Crystal  Symmetry  Functional  Cell volume V (8 atoms) [Å³]
Sc2Rh3Au3  Pmmm  r2SCAN meta-GGA  129.1